We ran DFT (PBEsol) on Zn2Au [I4/mmm] and found that its volume of the unit cell is 89.87 Å³, its number of formula units Z is 2 and its volume per atom is 14.98 Å³. We ran DFT (PBEsol) on YLa2SbAs [Pmc21] and found that its unit cell volume (10 atoms) is 282.4 Å³. When Al5S6 [C2/m] is calculated with DFT (PBEsol), the conventional cell volume is 375.7 Å³ and the number of atoms in the cell is 22. We ran r2SCAN meta-GGA on Sc3ZrRh4 [R-3m] and found that its volume of the conventional unit cell (hexagonal axes) is 405.6 Å³, its number of formula units Z is 3 and its volume per atom is 16.90 Å³. When SnAlCuAg2 [Fmm2] is calculated with rVV10, the volume of the unit cell is 1149 Å³, the number of formula units Z is 12 and the volume per atom is 19.15 Å³. When AgLa5 [P4/mmm] is calculated with r2SCAN meta-GGA, the unit cell volume (Z = 1) is 209.5 Å³. We ran r2SCAN meta-GGA on GaCsTeS [C2/m] and found that its unit cell volume is 598.1 Å³ and its number of atoms in the cell is 16. We ran rVV10 on ZnNi2Hf [P4/mmm] and found that its volume of the unit cell is 57.94 Å³, its number of formula units Z is 1 and its volume per atom is 14.48 Å³. We ran HSE06 hybrid DFT on BeCu2SiTe4 [Pc] and found that its unit-cell volume (16 atoms) is 403.0 Å³. When Sr6MnO8 [Fm-3m] is calculated with r2SCAN meta-GGA, the unit cell volume (Z = 4) is 996.6 Å³. We ran DFT (PBEsol) on TaNi [P4/mmm] and found that its volume of the conventional unit cell (Z = 1) is 27.68 Å³ and its volume per atom is 13.84 Å³. When hematite (Fe2O3) is calculated with DFT (PBE) (remark: doubtful: the run may have ended in a false, metastable or unconverged electronic or spin state), the conventional cell volume (hexagonal axes) is 306.9 Å³ and the number of atoms in the cell is 30. When Ca3H4(CN2) [R-3m] is calculated with r²SCAN+rVV10, the unit cell volume (hexagonal axes) is 407.1 Å³ and the number of formula units Z is 3. When wurtzite BeS [P63mc] is calculated with PET-OMAD-S (machine-learned potential), the unit cell volume (Z = 2) is 56.80 Å³ and the volume per atom is 14.20 Å³. When Al6Mo2Ti7Sc [C2] is calculated with DFT (PBEsol), the cell volume V (32 atoms) is 510.9 Å³ and the volume per atom is 15.97 Å³. We ran PET-OMat-S (machine-learned potential) on GaAu3Ag3Sb [R3m] and found that its cell volume (hexagonal axes) is 455.7 Å³ and its number of atoms in the cell is 24.